According to r2SCAN, ZrRuRh2B (space group No. 123) has a ΔH_f of -0.69 eV per atom.
According to r2SCAN, Hf6WBi2 (space group No. 189) has an average interband dielectric loss factor ε″ over the 800–2500 nm band of 38.
According to r2SCAN, Mn2Si (space group No. 62) has a particle elongation (Gibbs–Wulff construction) of 1.1, an equilibrium morphology flatness of 1.01, an area fraction of the dominant facet family in the Wulff shape of 30 %, a Wulff-shape surface energy Σγ_hkl A_hkl/ΣA_hkl of 1.702 J/m², an E_f of a 5 nm nanoparticle of -0.100 eV per atom and an ECS sphericity of 0.94.
At the rev-vdW-DF2 level, SiSe (space group Cmc21) shows a bulk elastic modulus of 28 GPa.
At the r2SCAN level, TlV3S5 (space group No. 12) shows a ΔH_f of -1.11 eV per atom.
According to DD-r²SCANH, HfAuAl (space group No. 216) (+1% equibiaxial strain in (001), other strain components zero) has a calculated band gap of 0.94 eV.
At the r²SCAN+rVV10 with HSE06 band edges level, S on N's site in ThNBr (space group P4/nmm) (in the growth that favours it most) shows an energy of defect formation with the Fermi level at the gap centre of 0.92 eV.
At the r2SCAN level, Ba3Ge6O9N4 (space group No. 143) shows an electron effective mass for density of states calculations of 0.40 m₀, a conduction-band effective DOS at room temperature of 6.4e+18 cm⁻³, a splitting between the lowest and second-lowest conduction bands of 1.71 eV, a valence-band hole effective mass of 12 m₀, a valence-band density-of-states effective mass of 15 m₀ and a valence-band effective DOS at room temperature of 1.4e+21 cm⁻³.
At the r2SCAN level, SrRuCdH6 (space group No. 8) shows a softest optical mode frequency at q = 0 (negative if unstable) of 95.56 cm^-1, a direction-averaged optical dielectric constant of 4.882 and a static refractive index n(0) averaged over directions of 2.209.
According to r2SCAN, HfZrNi2Pd2In2 (space group No. 115) has a ΔH_f of -0.56 eV per atom.
At the r2SCAN level, SmAgPb (space group P63mc) shows an average volume per atom of 25.6 Å^3/atom.
According to the study of a defect (r²SCAN, against HSE06's band edges, with one trapped carrier's self-interaction removed), Ca on In's site in InGa3N4 (space group Cm) has a formation energy of the defect with the Fermi level at mid-gap, under growth conditions that favour it of 2.65 eV.
At the r²SCAN+rVV10 level, TaC(100) on top of Ge4As2Te7(0001) shows a shortest interfacial contact distance of 2.98 Å and an interface dipole potential of -0.57 eV.
At the r2SCAN level, Ir2Pd3 (space group R-3m) shows an a-axis lattice constant of 2.745 Å, a c-axis length of 33.52 Å, a ρ of 16.03 g/cm³, an average distance from each atom to its closest neighbor of 2.706 Å and a separation of the closest pair of atoms of 2.648 Å.
According to HSE06, LiAlTe2 (space group No. 140) has a calculated direct band gap of 1.864 eV.
According to r²SCAN+U, CoFeF4 (space group No. 14) has an antiferromagnetic-to-paramagnetic transition temperature of 47 K, a MFA critical temperature T_c of 64 K, a Curie–Weiss θ of -69 K, a magnon bandwidth of 11 meV, a maximum magnon velocity of 3.5 km s⁻¹ and a lowest magnon velocity of 2.3 km s⁻¹.
At the r2SCAN level, the (10-11) surface of La3Pt4 (space group R-3) (ending in half a plane of Pt over Pt and La) shows an electron work function of 3.11 eV.
At the r2SCAN level, NaCuCdSe2 (space group No. 13) shows a closest Cu–Se contact distance of 2.24 Å, a closest Cd–Se contact distance of 2.73 Å and a closest Na–Se contact distance of 3.02 Å.
At the r²SCAN+rVV10 level, CaPbTeBr2 (space group No. 10) shows a ρ of 5.271 g/cm³, an average distance from each atom to its closest neighbor of 2.977 Å, an a-axis lattice constant of 7.759 Å, a b lattice parameter of 4.430 Å, a c-axis length of 10.16 Å and an interaxial angle β in the conventional cell of 105.2 deg.
At the r2SCAN level, Sc2Pt4Al3 (space group No. 64) shows a closest Pt–Al contact distance of 2.47 Å and a closest Sc–Pt contact distance of 2.96 Å.
According to PET-OMAD-S (machine-learned potential), YScCSe (space group No. 187) has a softest optical mode frequency at q = 0 (negative if unstable) of 84.82 cm^-1.
According to r2SCAN, Y8CoGa2 (space group No. 12) has an average Bader volume of Y of 22.3 Å³, an average Bader volume of Co of 38.0 Å³ and an average Bader volume of Ga of 37.9 Å³.
According to r2SCAN, Nb2CN (space group P3m1) has a softest optical mode frequency at q = 0 (negative if unstable) of 120.0 cm^-1.
At the LDA level, MgSnBi2 (space group No. 123) (remark: doubtful: it includes the strain energy of another functional's geometry) shows a ΔH_f of -0.03 eV per atom.